Simulation summary

crystal  symmetry  system  functional  mean IS (vs. InSb) [mm/s]
barium thorium cadmium antimonide (Ba$_{2}$ThCd$_{2}$Sb$_{4}$)  C2/m, no. 12  Mössbauer hyperfine parameters of 121Sb  r2SCAN+rVV10  0.68
tin antimonide (SnSb$_{7}$)  Pm, no. 6  Mössbauer hyperfine parameters of 121Sb  r2SCAN+rVV10  -2.36